PBEsol+DMFT gives Al6Fe5Ni(010) surface [Cmmm] (12.1 Å thick layer) a Sommerfeld coefficient γ of 94.34 mJ/(mol K²). PBEsol+DMFT gives Al6Ga2Mn [P-62m] a Sommerfeld coefficient γ of 7.506 mJ/(mol K²). PBEsol+DMFT predicts that the (110) surface of RhCo [I41/amd] (6.4 Å film) has a Sommerfeld coefficient γ of 42.18 mJ/(mol K²). PBEsol+DMFT predicts that MgCoGe [P4/nmm] has a Sommerfeld coefficient γ of 5.232 mJ/(mol K²).